DFT results

Li₆NI₂Br (space group Fm3̄m)
functional: r²SCAN
average volume per atom: 19.8 A^3/atom

Re₆BeB₂ (space group I4/mcm)
functional: r²SCAN
ΔEf: -0.26 eV per atom

TiN/1.8 nm HfO₂/0.7 nm SiO₂ gate stack
functional: LDA
threshold voltage Vth: -0.399 V
log10 gate leakage: -0.956 A/cm²
areal carrier density in the channel: 18.1 10¹²/cm²
effective workfunction: 3.81 eV
work of separation: 3.40 J/m²

CaAg (space group P4/mmm)
functional: r²SCAN
remark: doubtful: it includes the strain energy of another functional's geometry
mixing energy relative to Ca and Ag in the Fm3̄m structure: -285.5 meV per atom

ordered Si₀.₅Sn₀.₅ (space group R3̄m)
functional: PET-OMAD-S (machine-learned potential)
bulk elastic modulus: 53 GPa

RhSbS (space group P213)
functional: r2SCAN+rVV10, averaged at 300 K
average effective mass of holes: 0.46 m₀

KScSi2O6 (space group C2/c)
functional: GGA-PBE
mass density: 3.15 g/cm^3
E_hull (compound itself excluded from the hull): -3 meV per atom
cohesion energy: 6.16 eV per atom

AuGaBi (space group Cmce)
functional: r²SCAN
bulk elastic modulus: 70 GPa